{"formula": "cubic perovskite barium iridate", "xc": "BLYP", "spin moment of Ir [μB]": 0.00}